Calculations on PdRuYLa (space group F-43m) with PBEsol+DMFT yield an electronic heat capacity coefficient γ of 6.524 mJ/(mol K²).